Simulation summary

Sc5Mg4Al (space group P4/mmm) by DFT (r2SCAN) => interband ε2 (0.5 eV) 44, interband ε2 (0.75 eV) 26, interband ε2 (1 eV) 24, interband ε2 (1.25 eV) 27, interband ε2 (1.5 eV) 23, interband ε2 (2 eV) 19